First-principles data

hybrid DFT (HSE06) gives Bi1 Br1 Cu3 O8 Se2 (space group #59) a theoretical E$_{g}$ (monolayer) of 2.84 eV.